Task: estimate the DFT-HSE06 result for MgSrGe (space group P-62m).
Answer: calculated band gap Eg 0.0 eV

Q: What does GAM give for K2Li2HfS4 (space group C2/m) (+3.38% shear strain between [010] and [001])?
A: The calculated band gap Eg is 1.7 eV.

Q: What does DFT-HSE06 give for NaBa3NpO6 (space group R-3c)?
A: The calculated band gap Eg is 3.1 eV.

Task: estimate the r2SCAN+rVV10 result for Al4Sb3P (space group I-42m).
Answer: calculated band gap Eg 1.3 eV

Q: What does DFT-HSE06 give for ZrMo2O8 (space group Pmn21)?
A: The calculated band gap Eg is 4.6 eV.

Q: What does M11 give for SnCd3Pb2S6 (space group P3m1)?
A: The calculated band gap Eg is 4.4 eV.

Q: What does DFT-HSE06 give for InHgPS (space group R3m)?
A: The calculated band gap Eg is 0.9 eV.

Q: What does GW (G₀W₀@r2SCAN) give for Hg3MgS4 (space group C2/m) (in the unit cell of MgHg3Se4)?
A: The calculated band gap Eg is 1.7 eV.